DFT results

La$_2$Mn$_3$RhP$_4$ [P$\bar{4}$m2], Cu incorporated on the Mn sublattice (site 3 of 3), substituted fraction x = 1/9
functional: r²SCAN+rVV10
degree of spin polarisation around E$_F$: -2.64 %
maximum site-projected spin moment: 3.494 μB

Y$_2$CoAl [P4/mmm], (110) slab, 4.8 Å thick film
functional: HSE06
remark: doubtful
degree of spin polarisation around E$_F$: -44.22 %

VPt3Se6Te2 [P3m1], +2% uniaxial strain along [11-20]
functional: LDA
degree of spin polarisation around E$_F$: 45.81 %
maximum site-projected spin moment: 1.531 μB

NiAgB$_2$Cl$_8$ [P$\bar{3}$m1]
functional: vdW-DF-C09
degree of spin polarisation around E$_F$: -99.78 %
maximum site-projected spin moment: 0.887 μB

Zn$_3$CuO$_4$ [P$\bar{4}$3m]
functional: mBEEF
degree of spin polarisation around E$_F$: -99.73 %
maximum site-projected spin moment: 0.589 μB

MgCu$_2$O$_3$ [Pmmn], Cr incorporated on the Cu sublattice, substituted fraction x = 1/16
functional: PBEsol
degree of spin polarisation around E$_F$: 7.24 %
maximum site-projected spin moment: 1.848 μB

L21 MnCo$_2$Si, In incorporated on the Mn sublattice, substituted fraction x = 1/8
functional: PBEsol
remark: doubtful: the average over energy may be far from the value at the Fermi level itself, and can even change the other way
degree of spin polarisation around E$_F$: 53.99 %

HfCrAl$_4$ [Pmma], (001) slab, 6.6 Å thick film
functional: HSE06
remark: doubtful
degree of spin polarisation around E$_F$: -10.57 %